DFT results

AgBaP3O9 in P212121
functional: DFT-r2SCAN
remark: signs depend on the cell's orientation
electro-optic tensor element r41: -0.11 pm/V
electro-optic tensor element r52: -0.09 pm/V
electro-optic tensor element r63: -0.03 pm/V

TaRuAs in F-43m
functional: DFT-r2SCAN
remark: signs depend on the cell's orientation
electro-optic tensor element r41: -0.74 pm/V